DFT results

monoclinic Ti6C3N2 (C2/m) / PET-MAD-S 1.6 (machine-learned potential) / volume of the unit cell (22 atoms): 237.9 Å³
Cd2Zn3SSe4 (R3m) / MACE-MPA-0 (machine-learned potential) / cell volume (hexagonal axes): 764.3 Å³ / number of atoms in the cell: 30
ZnAlSbTe (R3m) / HSE06 / unit-cell volume (hexagonal axes): 350.0 Å³ / number of atoms in the cell: 12 / volume per atom: 29.16 Å³
cubic Ca6SiCO2 (Fm-3m) / PBEsol / unit cell volume (40 atoms): 768.7 Å³